Calculated properties

At the PBEsol on HSE06 bands+SOC level, the zirconium tin oxide ZrSnO$_{4}$ (space group Cmmm, orthorhombic) shows a μ$_{n}$ (directional avg., T = 300 K) of 177.6 cm² V⁻¹ s⁻¹.
At the HSE06+SOC level, n-type carriers in silver bismuth tin selenide Ag$_{3}$Bi$_{3}$SnSe$_{8}$ (space group R$\bar{3}$m, rhombohedral) shows a Seebeck coefficient α for a doping density of 1e+18/cm³ at 600 K of -199 μV/K, a Seebeck coefficient α for a doping density of 1e+19/cm³ at 600 K of -353 μV/K, a Seebeck coefficient α for a doping density of 1e+20/cm³ at 600 K of -191 μV/K and a Seebeck coefficient α for a doping density of 1e+21/cm³ at 600 K of -53 μV/K.
According to r²SCAN+rVV10, a film of Sn(110) (I4$_{1}$/amd) on Mo$_{2}$B(211) (I4/mcm) has an interface separation energy of 2.76 J/m2, a shortest nearest-neighbour distance across the interface of 2.32 Å and a work function difference (Sn minus Mo$_{2}$B) of -0.20 eV.
At the r²SCAN+rVV10 level, In2PaBr4Cl2 (space group C2/m) shows a conduction-band effective mass along b of 3.7 m0, an effective mass of electrons at an angle of 13° to the crystallographic a axis of 7.8 m0 and an effective electron mass at 13° to the ab-plane normal of 14 m0.
At the DFT (r2SCAN) level, the praseodymium yttrium chromium silicide PrYCr$_{4}$Si$_{4}$ (space group P4/mmm, tetragonal) shows an enthalpy of formation of -0.5 eV atom⁻¹.
According to DFT (r2SCAN), intermetallic CaNiIn$_{2}$ (space group Cmcm, orthorhombic) has an enthalpy of formation of -0.4 eV atom⁻¹.
According to DFT (r2SCAN), MnNiP (space group P-62m) has a modulus of rigidity (G) of 85.1 GPa, a Young's modulus of 213 GPa, a Poisson's ratio (μ) of 0.25, a density ρ of 6.79 g/cm3, an inverse volume compressibility of 141 GPa and an A$_{U}$ of 0.02.
At the r²SCAN and r²SCAN+rVV10 level, the rubidium praseodymium sulfide RbPrS$_{2}$ (space group R$\bar{3}$m, rhombohedral) shows a static dielectric constant κ of 12.